* apatite-type V<sub>3</sub>Sr<sub>5</sub>O<sub>12</sub>F: r²SCAN ΔE<sub>hull</sub> 0.0 meV per atom, cohesive energy per atom 5.99 eV/atom, density 4.13 g/cm³
* CuBaP in P-6m2, #187: r²SCAN single-axis rms displacement u<sub>rms</sub> (Ba, 298 K) 0.093 angstrom, single-axis rms displacement u<sub>rms</sub> (Cu, 298 K) 0.097 angstrom, single-axis rms displacement u<sub>rms</sub> (P, 298 K) 0.088 angstrom
* K2Ti8O17 in C2/m: r²SCAN potassium electric field gradient (V<sub>zz</sub>) 2.38 ×10²¹ V/m², EFG asymmetry (K) 0.22, K quadrupolar coupling magnitude 3.47 MHz, highest-frequency K NQR line 1.75 MHz
* rhombohedral CsGeBr<sub>3</sub> in R3m, #160: r2SCAN+rVV10 and r2SCAN Frohlich constant for electrons 1.59, electron polaron binding energy 32 meV, electron polaron effective mass 0.29 m₀, hole–LO-phonon Fröhlich coupling α<sub>h</sub> 1.22, stabilisation energy of the hole polaron 25 meV, hole polaron effective mass 0.16 m₀